| Compound | Symmetry | Functional | Remark | Result |
|---|---|---|---|---|
| Ba4ZnCd | #10 | PBEsol | - | unit cell volume 251.6 Å³; number of formula units Z 1; volume per atom 41.93 Å³ |
| copper dioxide | #71 | r²SCAN | - | unit cell volume (Z = 4) 119.1 Å³ |
| C10H10Cl6IN2P | #12 | r2SCAN+D3(BJ) | - | unit cell volume 878.6 Å³; number of atoms in the cell 60 |
| Co2TlSe2 | I4/mmm | r²SCAN | doubtful: it relaxed to a cell whose proportions differ from the given one's by over 8% | unit cell volume (Z = 2) 208.9 Å³ |
| C14H15N3 | #9 | r2SCAN+rVV10 | - | unit cell volume (128 atoms) 1130 Å³; volume per atom 8.830 Å³ |
| molybdenum(IV) telluride | #11 | rev-vdW-DF2 | - | unit cell volume (Z = 4) 306.0 Å³ |
| CoIrGeSi3 | R3m | PBEsol | - | unit cell volume (hexagonal axes, Z = 3) 258.1 Å³ |
| LaAl2Pb2 | P-3m1 | PBE+D3(BJ) | - | unit cell volume 139.2 Å³; number of formula units Z 1 |
| C14H24Si2 | #12 | r2SCAN+rVV10 | - | unit cell volume 758.7 Å³; number of atoms in the cell 80; volume per atom 9.483 Å³ |
| BaPdAsO6 | #149 | r2SCAN+rVV10 | - | unit cell volume (Z = 1) 127.8 Å³ |
| Zr2MoGa2 | #127 | r²SCAN | - | unit cell volume (10 atoms) 180.8 Å³ |
| Ta4WV | #123 | r2SCAN+rVV10 | - | unit cell volume 100.5 Å³; number of formula units Z 1 |
| alpha-quartz GeO2 | P3121 | PBE | - | unit cell volume (Z = 3) 127.6 Å³ |
| CaGeF6 | Fm-3m | r²SCAN | - | unit cell volume (Z = 4) 528.0 Å³; volume per atom 16.50 Å³ |
| bcc plutonium | - | r²SCAN | not the ground state | unit cell volume (2 atoms) 57.24 Å³; volume per atom 28.62 Å³ |
| L12 Pt3Ag | #221 | HSE06 | - | unit cell volume 62.15 Å³; number of formula units Z 1; volume per atom 15.54 Å³ |